We ran PBE0 on monazite-type strontium chromate(VI) (structure from r2SCAN relaxation) and found that its calculated min. direct gap is 5.08 eV.
When dibarium germanate in P2_1/c is calculated with DFT-r2SCAN, the calculated min. direct gap is 4.95 eV.
We ran r²SCAN+rVV10 on C19H17NO3 in P-1 and found that its calculated min. direct gap is 2.21 eV.
When Tl2ReI2Br4 in C2/m is calculated with DFT-HSE06, the calculated min. direct gap is 2.41 eV.
When CoMnTeO6 in P4_2nm is calculated with DFT-HSE06, the calculated min. direct gap is 1.39 eV and the calculated SOC-corrected band gap is 1.12 eV.
We ran r²SCAN+rVV10 on Rb2NaIrBr6 in P-3m1 and found that its calculated min. direct gap is 2.03 eV and its calculated SOC-corrected band gap is 1.81 eV.
We ran DFT-r2SCAN on Co3RhO6 in R3 and found that its calculated min. direct gap is 1.07 eV.
When monoclinic dysprosium(III) oxide in C2/m is calculated with DFT-HSE06 (remark: 4f levels left out), the calculated min. direct gap is 5.76 eV. When Dy2O3 (Ia-3) is measured, the band gap is 5.0 eV.
We ran DFT-r2SCAN on NaYTe4O10 in P4_2/nbc and found that its calculated min. direct gap is 3.74 eV and its calculated SOC-corrected band gap is 3.70 eV.
When ordered W0.5Mo0.5Te2 in Cmm2 is calculated with DFT-HSE06, the calculated min. direct gap is 1.45 eV, the calculated SOC-corrected band gap is 1.07 eV and the calculated smallest same-k valence-to-conduction gap with SOC is 1.16 eV.
We ran DFT-HSE06 on NaTi2(P2O7)2 in P1 and found that its calculated min. direct gap is 1.81 eV.
When SrSn3F12 in C2 is calculated with DFT-HSE06, the calculated min. direct gap is 5.45 eV and the calculated SOC-corrected band gap is 4.99 eV.
We ran DFT-HSE06 on CsCaCuBr4 in P2_1/m and found that its calculated min. direct gap is 4.22 eV and its calculated SOC-corrected band gap is 4.11 eV.
When Hg2Cd2ZnSe5 in I-4m2 is calculated with DFT-HSE06, the calculated min. direct gap is 0.78 eV.
We ran DFT-HSE06 on C13H9N3O6S2 in P-1 and found that its calculated min. direct gap is 2.41 eV and its calculated SOC-corrected band gap is 2.38 eV.
We ran DFT-HSE06 on La2PtO4 in Cmce and found that its calculated min. direct gap is 1.95 eV, its calculated SOC-corrected band gap is 1.77 eV and its calculated smallest same-k valence-to-conduction gap with SOC is 1.77 eV.
When BaVF5 in P2_12_12_1 is calculated with DFT-HSE06, the calculated min. direct gap is 3.68 eV.
When CsBiMgTe3 in P2_1/m is calculated with DFT-HSE06, the calculated min. direct gap is 2.24 eV, the calculated SOC-corrected band gap is 1.21 eV and the calculated smallest same-k valence-to-conduction gap with SOC is 1.35 eV.
We ran GW (G₀W₀@r²SCAN) on MgZn3Se4 in I-42m and found that its calculated min. direct gap is 3.14 eV, its renormalisation factor Z at the valence-band maximum is 0.78, its Z_CBM is 0.81, its calculated SOC-corrected band gap is 3.02 eV and its calculated smallest same-k valence-to-conduction gap with SOC is 3.02 eV.
When Na2Li2BaMo3O12 in I4_1/acd (non-spin-polarized) is calculated with DFT-r2SCAN, the calculated min. direct gap is 4.60 eV.
We ran optB86b-vdW on antifluorite lithium sulphide in Fm-3m and found that its calculated min. direct gap is 4.34 eV.
We ran DFT-HSE06 on Cs2MnICl6 in I4/mmm and found that its calculated min. direct gap is 1.51 eV and its calculated SOC-corrected band gap is 1.31 eV.
When CsCuNpSe2S in Cmcm is calculated with DFT-HSE06, the calculated min. direct gap is 1.74 eV and the calculated SOC-corrected band gap is 1.57 eV.
We ran DFT-HSE06 on manganese(II) hexacyanoosmate(II) in P-31m and found that its calculated min. direct gap is 4.33 eV and its calculated SOC-corrected band gap is 4.14 eV.